[DFT-PBEsol] PbCdTe₂ [R3̄m], neutral native Pb interstitial (Pbᵢ), 28-atom simulation cell: largest shift of a host atom = 2.758 Å
[DFT-PBEsol] wurtzite aluminum monophosphide, neutral H interstitial defect (Hᵢ), 36-atom simulation cell: largest shift of a host atom = 0.690 Å